First-principles data

formula & symmetry & functional & remark & result \\
\hline
Na5(N3)Cl4 & R-3m & r2SCAN & - & total spin moment per formula unit 0.00 μB \\
InNbF5 & Imma & r²SCAN+rVV10 & - & net magnetic moment 1.00 μB/formula unit \\
CeRu2Si2 & I4/mmm & MS2 & - & magnetic moment per formula unit 0.92 μB \\
Sr2HfTa3O7 & I4mm & r2SCAN & - & total magnetization 0.00 μB per formula unit \\
MnAsSe$_{4}$ & P$\bar{1}$ & rVV10 & another spin order may be lower & magnetic moment 2.34 μB/formula unit \\
AlCr$_{5}$ & Cmmm & optB86b-vdW & doubtful; other calculations of this phase find no net moment & total magnetic moment per formula unit 2.49 μB \\
W$_{11}$B$_{4}$P$_{4}$ & P$\bar{4}$m2 & r2SCAN & - & magnetic moment per formula unit 0.00 μB \\
SrCuH & Cmcm & r2SCAN & - & total spin moment per formula unit 0.00 μB \\
Zn$_{4}$Ni$_{7}$Te$_{2}$ & P4mm & r2SCAN & the magnetic order is undecided & magnetic moment per formula unit 0.00 μB \\
SnLa$_{3}$Si & Cmmm & r²SCAN+rVV10 & - & magnetic moment 0.00 μB per formula unit \\
BiMnCuSe$_{3}$ & P2$_{1}$/m & r²SCAN+rVV10 & not the ground state & total magnetic moment 5.00 μB per formula unit \\
Hf3MoZn2 & Fd-3m & r2SCAN & - & total spin moment 0.00 μB/formula unit \\
PbCo$_{2}$Lu$_{2}$ & Cmmm & r2SCAN & - & magnetic moment 0.00 μB per formula unit \\
CuVF4 & P1 & r²SCAN+U & the magnetic order is undecided & total spin moment 1.63 μB/formula unit \\
WTaTe & P4/nmm & r²SCAN+rVV10 & - & magnetic moment per formula unit 0.00 μB \\
AuRhSc$_{2}$Sb$_{2}$ & I$\bar{4}$2d & PBE & - & total magnetic moment 0.00 μB/formula unit \\
Hg$_{2}$Co$_{2}$TiHf$_{2}$ & I4/mmm & r2SCAN & - & total magnetic moment 2.0 μB/formula unit \\
HfNi$_{2}$Si & P6$_{3}$/mmc & PBEsol & - & magnetic moment per formula unit 0.00 μB \\
Li2MnSnO4 & I-4m2 & r²SCAN+U & - & total magnetization 0.00 μB per formula unit \\
Na21CaZr12O35(NO2) & Cm & HSE06 & - & magnetic moment 0.00 μB per formula unit \\
MnFe2CoP2 & Pmc21 & r2SCAN & - & net magnetic moment 6.15 μB per formula unit \\
tetragonal Mn2B & I4/mcm & PBE & in its own antiferromagnetic order & magnetic moment 0.00 μB/formula unit \\
Nb$_{4}$Ag$_{3}$O$_{12}$ & R$\bar{3}$ & r2SCAN & - & magnetic moment 1.00 μB per formula unit \\
Sn$_{7}$MgBa$_{8}$O$_{16}$ & Cm & r²SCANh & - & net moment per formula unit 0.00 μB \\